Computed values

Calculations on Li6AsO5I in F-43m with LDA yield a unit-cell volume (52 atoms) of 608.1 Å³.

Calculations on Cr2HgN in Pmmn with PET-OMat-S (machine-learned potential) yield a cell volume (Z = 2) of 108.0 Å³ and a volume per atom of 13.50 Å³.

Calculations on ZrNi6Si4 in P-6m2 with MACE-MPA-0 (machine-learned potential) yield a unit cell volume of 135.8 Å³ and a number of atoms in the cell of 11.

Calculations on Na2PbP4O12 in Cmme with r²SCAN yield a unit cell volume of 1008 Å³, a number of atoms in the cell of 76 and a volume per atom of 13.26 Å³.

With r²SCAN, we obtain for CaMgPd in Pnma a conventional cell volume of 268.2 Å³ and a number of formula units Z of 4.

With PET-OMat-S (machine-learned potential), we obtain for NaRbSn2I6 in P4/mmm a volume of the conventional unit cell of 489.0 Å³ and a number of formula units Z of 1.

Calculations on zinc arsenide in P4_2/nmc with LAK yield a volume of the conventional unit cell (Z = 8) of 856.4 Å³.

Calculations on CuGaN2Se6 in P-31c with r2SCAN+D3(BJ) yield a volume of the unit cell (Z = 2) of 373.0 Å³.

Calculations on CoPd5 in C2/m with PBEsol yield a cell volume V of 168.1 Å³ and a number of atoms in the cell of 12.

With r2SCAN+rVV10, we obtain for Li3Sc2PuTe6 in C2/m a unit cell volume of 649.2 Å³ and a number of atoms in the cell of 24.

Calculations on TlTaF6 in R-3m with PBEsol yield a unit-cell volume (hexagonal axes, Z = 3) of 413.0 Å³.

Calculations on KGa2Ge2 in I4/mmm with r2SCAN+rVV10 yield a volume of the conventional unit cell of 217.7 Å³ and a number of formula units Z of 2.

With PET-OMat-S+D3(BJ) (machine-learned potential), we obtain for HfGeSn3S5Se5 in P3m1 a unit cell volume (Z = 1) of 348.2 Å³.

With PET-OMAD-S (machine-learned potential), we obtain for Lu2HfB6 in R-3m a cell volume V (hexagonal axes) of 278.4 Å³ and a number of formula units Z of 3.

With r²SCAN, we obtain for Zn3Ta2O8 in C2/c a unit cell volume (Z = 4) of 636.5 Å³ and a volume per atom of 12.24 Å³.

With vdW-DF2, we obtain for WOCl4 in I4 a unit cell volume of 297.8 Å³, a number of atoms in the cell of 12 and a volume per atom of 24.82 Å³.